Computed values

* Al<sub>2</sub>Co (P-3m1): SevenNet-0 (machine-learned potential) unit cell volume (Z = 1) 41.02 Å³
* cubic double perovskite MoNiSr<sub>2</sub>O<sub>6</sub>: PBEsol conventional cell volume 477.0 Å³, number of formula units Z 4, volume per atom 11.93 Å³
* Cd<sub>4</sub>Pb<sub>6</sub>Se<sub>4</sub>TeS<sub>5</sub> (Pm): HSE06 cell volume 518.6 Å³, number of atoms in the cell 20
* Ca<sub>3</sub>PI<sub>3</sub> (I4<sub>1</sub>32): r2SCAN+rVV10 volume of the unit cell 1844 Å³, number of formula units Z 8
* Cu<sub>5</sub>CdO<sub>6</sub> (Cm): LDA unit cell volume (Z = 2) 270.3 Å³, volume per atom 11.26 Å³
* HfCaSb (P4/nmm): PET-OMAD-S (machine-learned potential) unit cell volume 152.2 Å³, number of formula units Z 2
* Cu<sub>3</sub>NiW<sub>2</sub>Ti<sub>2</sub> (I4mm): vdW-DF unit cell volume (16 atoms) 232.8 Å³
* BAs (R-3m): PET-OMat-S (machine-learned potential) cell volume V (hexagonal axes) 169.9 Å³, number of atoms in the cell 12, volume per atom 14.16 Å³
* Cu<sub>8</sub>Ir (I4/mmm): HSE06 unit cell volume (18 atoms) 219.8 Å³
* YRhGe (Cmcm): r2SCAN unit cell volume 224.6 Å³, number of atoms in the cell 12
* LaAl2 (P63/mmc): r2SCAN unit cell volume 270.1 Å³, number of formula units Z 4
* NH<sub>4</sub>Na<sub>2</sub>Tl<sub>3</sub>Be<sub>2</sub>InAlF<sub>14</sub> (P1): r2SCAN+rVV10 unit cell volume (Z = 1) 349.7 Å³
* GdAg4Cu4In3Ga4Se16 (P-4): HSEsol cell volume (32 atoms) 783.4 Å³
* Nd<sub>2</sub>SrO<sub>4</sub> (Pnma): r2SCAN unit cell volume 445.8 Å³, number of formula units Z 4
* Al<sub>2</sub>Hf (Fd-3m): r2SCAN volume of the conventional unit cell (24 atoms) 410.6 Å³
* Hf<sub>2</sub>PbO<sub>6</sub> (P4<sub>2</sub>/mnm): r2SCAN+rVV10 unit cell volume 233.5 Å³, number of atoms in the cell 18, volume per atom 12.97 Å³